Q: What does DFT (r2SCAN) give for Sr2Rh5Bi4 in Fmmm?
A: The V_zz(Sr) is 2.38 ×10²¹ V/m², the η of the EFG at Sr is 0.70, the size of the Sr NMR quadrupolar coupling C_Q is 17.5 MHz, the highest nuclear quadrupole resonance frequency of strontium is 2.80 MHz, the V_zz(Bi) is -40.7 ×10²¹ V/m² and the η of the EFG at Bi is 0.58.

Task: estimate the DFT (r2SCAN) result for Ba2Pd3PtAs4 in P-4m2.
Answer: V_zz(Ba) -1.52 ×10²¹ V/m², η of the EFG at Ba 0.78, size of the Ba NMR quadrupolar coupling C_Q 8.68 MHz and highest nuclear quadrupole resonance frequency of barium 4.75 MHz

Q: What does DFT (r2SCAN) give for BaRuOF4 in Pbcm?
A: The V_zz(Ba) is -2.03 ×10²¹ V/m², the η of the EFG at Ba is 0.99, the size of the Ba NMR quadrupolar coupling C_Q is 11.6 MHz, the highest nuclear quadrupole resonance frequency of barium is 6.69 MHz, the V_zz(Ru) is -10.8 ×10²¹ V/m² and the η of the EFG at Ru is 0.35.

Task: estimate the r2SCAN+rVV10 result for RbAuHfTe3 in P21/m.
Answer: V_zz(Rb) -2.09 ×10²¹ V/m², η of the EFG at Rb 0.28, size of the Rb NMR quadrupolar coupling C_Q 6.75 MHz, highest nuclear quadrupole resonance frequency of rubidium 3.42 MHz and V_zz(Hf) -11.6 ×10²¹ V/m²

Q: What does r2SCAN+rVV10 give for CsNaTcBr6 in P-31c?
A: The V_zz(Br) is 34.0 ×10²¹ V/m², the η of the EFG at Br is 0.10, the size of the Br NMR quadrupolar coupling C_Q is 253 MHz and the highest nuclear quadrupole resonance frequency of bromine is 127 MHz.

Task: estimate the DFT (r2SCAN) result for YMg7 in I4/mmm.
Answer: V_zz(Y) 1.82 ×10²¹ V/m² and η of the EFG at Y 0.00

Q: What does r2SCAN+rVV10 give for BaSn3S6 in P21/m?
A: The V_zz(Ba) is 5.86 ×10²¹ V/m², the η of the EFG at Ba is 0.25, the size of the Ba NMR quadrupolar coupling C_Q is 33.4 MHz and the highest nuclear quadrupole resonance frequency of barium is 16.9 MHz.

Task: estimate the r2SCAN+rVV10 result for Gd2Sc2BI5 in C2/m.
Answer: V_zz(Gd) 11.4 ×10²¹ V/m², η of the EFG at Gd 0.63, size of the Gd NMR quadrupolar coupling C_Q 350 MHz, highest nuclear quadrupole resonance frequency of gadolinium 186 MHz, V_zz(Sc) -2.77 ×10²¹ V/m² and η of the EFG at Sc 0.51

Q: What does DFT (r2SCAN) give for ScPtAl4Ge2 in R-3m?
A: The V_zz(Sc) is 0.30 ×10²¹ V/m², the η of the EFG at Sc is 0.00, the size of the Sc NMR quadrupolar coupling C_Q is 1.62 MHz, the highest nuclear quadrupole resonance frequency of scandium is 0.347 MHz, the V_zz(Ge) is -0.95 ×10²¹ V/m² and the η of the EFG at Ge is 0.00.

Task: estimate the DFT (r2SCAN) result for Sc2MgCo5B2 in P4/mbm.
Answer: V_zz(Sc) 3.22 ×10²¹ V/m², η of the EFG at Sc 0.48, size of the Sc NMR quadrupolar coupling C_Q 17.2 MHz, highest nuclear quadrupole resonance frequency of scandium 3.59 MHz, V_zz(Mg) 0.19 ×10²¹ V/m² and η of the EFG at Mg 0.35

Task: estimate the DFT (r2SCAN) result for MgIr2Ga2 in P4/mbm.
Answer: V_zz(Mg) 3.85 ×10²¹ V/m², η of the EFG at Mg 0.00, size of the Mg NMR quadrupolar coupling C_Q 18.5 MHz, highest nuclear quadrupole resonance frequency of magnesium 5.56 MHz, V_zz(Ga) -5.67 ×10²¹ V/m² and η of the EFG at Ga 0.47

Task: estimate the r2SCAN+rVV10 result for Sc3Sb2Te in P63/mmc.
Answer: V_zz(Sb) 2.55 ×10²¹ V/m², η of the EFG at Sb 0.00, size of the Sb NMR quadrupolar coupling C_Q 33.4 MHz, highest nuclear quadrupole resonance frequency of antimony 10.0 MHz, V_zz(Te) -1.77 ×10²¹ V/m² and η of the EFG at Te 0.00

Task: estimate the DFT (r2SCAN) result for NaBaNdSi3O9 in P212121.
Answer: V_zz(Na) -1.02 ×10²¹ V/m², η of the EFG at Na 0.83, size of the Na NMR quadrupolar coupling C_Q 2.57 MHz, highest nuclear quadrupole resonance frequency of sodium 1.42 MHz, V_zz(Ba) -8.13 ×10²¹ V/m² and η of the EFG at Ba 0.70

Task: estimate the DFT (r2SCAN) result for Ti2Cr3Mn in R-3m.
Answer: V_zz(Ti) -0.54 ×10²¹ V/m², η of the EFG at Ti 0.00, size of the Ti NMR quadrupolar coupling C_Q 3.24 MHz, highest nuclear quadrupole resonance frequency of titanium 0.694 MHz, V_zz(Cr) -1.06 ×10²¹ V/m² and η of the EFG at Cr 0.36

Task: estimate the DFT (r2SCAN) result for Ir2InSi in P2/m.
Answer: V_zz(In) -19.8 ×10²¹ V/m², η of the EFG at In 0.93, size of the In NMR quadrupolar coupling C_Q 369 MHz, highest nuclear quadrupole resonance frequency of indium 57.0 MHz and V_zz(Si) -1.59 ×10²¹ V/m²

Q: What does r2SCAN+rVV10 give for Ge2Br3Cl in C2/m?
A: The V_zz(Cl) is 9.78 ×10²¹ V/m², the η of the EFG at Cl is 0.14, the size of the Cl NMR quadrupolar coupling C_Q is 19.3 MHz and the highest nuclear quadrupole resonance frequency of chlorine is 9.69 MHz.